When MnUO4 (manganese uranate) (Cmmm) is calculated with HSE06 hybrid DFT, the calculated direct gap Eg^dir is 2.01 eV and the calculated E_gap with SO coupling is 1.80 eV.
We ran HSE06 hybrid DFT on isokite (CaMg(PO4)F) and found that its calculated direct gap Eg^dir is 7.69 eV and its calculated E_gap with SO coupling is 7.69 eV.
We ran HSE06 hybrid DFT on C11H10ClCuN3O2 (P-1) and found that its calculated direct gap Eg^dir is 3.03 eV.
When SrC2 (strontium dicarbide) (C2/c) is calculated with HSE06 hybrid DFT, the calculated direct gap Eg^dir is 3.75 eV.
We ran HSE06 hybrid DFT on ThCN (C2/m) and found that its calculated direct gap Eg^dir is 2.91 eV.
When RbNa2AlF6 (P21/c) is calculated with HSE06 hybrid DFT, the calculated direct gap Eg^dir is 8.76 eV and the calculated E_gap with SO coupling is 8.69 eV.
When FrTlNiF6 (Imma) is calculated with r2SCAN+U, the calculated direct gap Eg^dir is 2.20 eV and the calculated E_gap with SO coupling is 2.15 eV.
When Ga4SnO8 (C2/m) is calculated with HSE06 hybrid DFT, the calculated direct gap Eg^dir is 4.15 eV.
When Cs2RbAlCl6 (Fm-3m) is calculated with HSE06 hybrid DFT, the calculated direct gap Eg^dir is 6.22 eV and the calculated E_gap with SO coupling is 6.20 eV.
We ran HSE06 hybrid DFT on Hg2CdTe3 (Cc) and found that its calculated direct gap Eg^dir is 0.48 eV and its calculated E_gap with SO coupling is 0.17 eV.
When Sr2TeBrCl (C2/m) is calculated with HSE06 hybrid DFT, the calculated direct gap Eg^dir is 3.72 eV, the calculated E_gap with SO coupling is 3.59 eV and the calculated minimum direct band gap with spin-orbit coupling is 3.59 eV.
When Ca2(O2)F2 (C2/m) is calculated with HSE06 hybrid DFT, the calculated direct gap Eg^dir is 4.90 eV.
When C17H12BrClN2O (P-1) is calculated with HSE06 hybrid DFT, the calculated direct gap Eg^dir is 3.52 eV and the calculated E_gap with SO coupling is 3.49 eV.
We ran r2SCAN+U on Ca3CuNi2(PO4)4 (C2/c) and found that its calculated direct gap Eg^dir is 2.34 eV.
When Rb2NpI4Br2 (C2/m) is calculated with HSE06 hybrid DFT, the calculated direct gap Eg^dir is 2.37 eV.
When Ba3Bi4 (Fdd2) is calculated with HSE06 hybrid DFT, the calculated direct gap Eg^dir is 0.62 eV, the calculated E_gap with SO coupling is 0.15 eV and the calculated minimum direct band gap with spin-orbit coupling is 0.31 eV.